Task: estimate the r2SCAN shifted to the HSE06 gap result for Y3CuGeS7 in P63.
Answer: n(E ⊥ c) at 589 nm 2.77 and real part of the refractive index for E ∥ c at 589 nm 2.70

Q: What does r2SCAN shifted to the HSE06 gap give for AgBiF4 in I41md?
A: The n(E ⊥ c) at 589 nm is 1.68 and the real part of the refractive index for E ∥ c at 589 nm is 1.70.